DFT results

crystal & symmetry & system & functional & remark & result \\
\hline
Mg3BN3 & #123 & Mn(Mg) defect, site 1a at 0 0 0 & r2SCAN with HSE06 band edges & further charges may be stable & number of singly occupied orbitals in the +1 charge state 4 \\
InAsSe3 & #12 & Sn(In) defect & r2SCAN+rVV10 with HSE06 band edges & - & number of singly occupied orbitals in the +1 charge state 0.00; number of singly occupied orbitals in the 0 charge state 1; number of singly occupied orbitals in the -1 charge state 0.00 \\
GeSb2Te4 & R3m & Ni on Ge's site & r2SCAN+rVV10 with HSE06 band edges & - & number of singly occupied orbitals in the 0 charge state 2; number of singly occupied orbitals in the -1 charge state 1 \\
Mg2Ti3O8 (magnesium titanium oxide) & #186 & O(i) defect & r2SCAN with HSE06 band edges & further charges may be stable & number of singly occupied orbitals in the +3 charge state 1; number of singly occupied orbitals in the +1 charge state 1; number of singly occupied orbitals in the 0 charge state 0.00; number of singly occupied orbitals in the -2 charge state 0.00 \\
karrooite (Ti2MgO5) & #63 & V(O) defect, site 8f at 0 0.05 0.11 & r2SCAN with HSE06 band edges & further charges may be stable & number of singly occupied orbitals in the +2 charge state 0.00; number of singly occupied orbitals in the +1 charge state 1; number of singly occupied orbitals in the 0 charge state 0.00 \\
cubic La2O3 & - & O(i) defect & r2SCAN with HSE06 band edges & - & number of singly occupied orbitals in the +2 charge state 0.00; number of singly occupied orbitals in the +1 charge state 1; number of singly occupied orbitals in the 0 charge state 0.00; number of singly occupied orbitals in the -2 charge state 0.00 \\
smithsonite (ZnCO3) & - & N(O) defect & r2SCAN with HSE06 band edges & - & number of singly occupied orbitals in the +1 charge state 0.00; number of singly occupied orbitals in the 0 charge state 1; number of singly occupied orbitals in the -1 charge state 0.00 \\
MgSiP2 & #33 & Si(Mg) defect & r2SCAN with HSE06 band edges & further charges may be stable & number of singly occupied orbitals in the +2 charge state 0.00; number of singly occupied orbitals in the +1 charge state 1; number of singly occupied orbitals in the 0 charge state 0.00 \\